Simulation summary

[r²SCAN] InSnSb (space group P3m1): resistivity rise at 300 K = 0.34 % per K, resistivity at 77 K = 4.4 μΩ cm, resistivity of 8nm wire along best of three axes at 300 K = 39 μΩ cm, current weighted mean free path at 300 K = 8.4 nm, Drude lifetime at 300 K = 6.7 fs, electronic thermal conductivity by Wiedemann Franz at 300 K = 37 W/(m K)
[PBEsol + SOC] HfCuGe (space group I4/mmm): resistivity rise at 300 K = 0.36 % per K, resistivity at 77 K = 1.9 μΩ cm, resistivity of 8nm wire along best of three axes at 300 K = 29 μΩ cm, current weighted mean free path at 300 K = 15 nm, Drude lifetime at 300 K = 22 fs, electronic thermal conductivity by Wiedemann Franz at 300 K = 59 W/(m K)